We ran DFT-r2SCAN on cubic MgPdCuGe [F-43m, No. 216] and found that its volume of the unit cell (Z = 4) is 234.0 Å³.

When tetragonal NaTlTe2 [P-4m2, No. 115] is calculated with PET-MAD-S 1.6 (machine-learned potential), the unit cell volume (4 atoms) is 158.3 Å³ and the volume per atom is 39.57 Å³.